First-principles data

* Ca5AuSi2 (I4/mcm): r2SCAN plasma frequency ωp 2.20 eV, vF,rms 3.22 ×10⁵ m/s, electrical resistivity times electron MFP 33.8 ×10⁻¹⁶ Ω m², lowest plasma frequency ωp 2.03 eV, ωp,max 2.28 eV, best-axis ρλ 32.2 ×10⁻¹⁶ Ω m²